{"formula": "TlCrS2O8", "sg": "P321", "xc": "PBE+U", "net magnetic moment [μB per formula unit]": 0.00}
{"formula": "Cr4SnS8", "sg": "F-43m", "xc": "HSE06 hybrid DFT", "remark": "other calculations of this phase find no net moment", "net moment m per formula unit [μB]": 12.00}
{"formula": "Cu2Se3", "sg": "Fdd2", "xc": "r2SCAN meta-GGA", "total spin moment [μB/formula unit]": 0.00}
{"formula": "MoNiSi", "sg": "F-43m", "xc": "GGA-PBEsol", "remark": "another spin order may be lower", "magnetic moment [μB/formula unit]": 1.23}
{"formula": "Cs3Tl2In", "sg": "I4/mmm", "xc": "GGA-PBE", "net moment per formula unit [μB]": 0.00}
{"formula": "Fe2AgMg3", "sg": "P4/mmm", "xc": "HSE03", "remark": "another spin order may be lower", "total magnetic moment [μB per formula unit]": 5.90}
{"formula": "Mn2CoSn3O9", "sg": "C2/c", "xc": "PBE+U", "magnetic moment [μB/formula unit]": 0.00}
{"formula": "TiTa4", "sg": "I4/m", "xc": "r2SCAN meta-GGA", "magnetic moment [μB/formula unit]": 0.00}